First-principles data

compound	symmetry	functional	electron-phonon coupling λ
Tc2RuC	P-3m1	linear response in r2SCAN	0.51